DFT results

Calculations on rhombohedral FrRuF₆ (R3̄m) with DFT-r2SCAN yield a largest spin moment within a sphere of 1.63 μB.
With DFT-r2SCAN, we obtain for tetragonal ThPt₂Si₂ (P4/nmm) a shear modulus of 72.4 GPa, a Young's modulus of 192 GPa, a Poisson ratio of 0.32, a density of 12.6 g/cm³, a hydrostatic bulk modulus of 180 GPa and a universal anisotropy index of 0.48.